First-principles data

Task: estimate the r²SCAN result for Na12Sn2Te3 in #164.
Answer: unit cell volume 539.1 Å³ and number of formula units Z 1

Q: What does GGA-PBEsol give for cubic CsPbCl3 in Pm-3m?
A: The unit cell volume is 177.0 Å³ and the number of formula units Z is 1.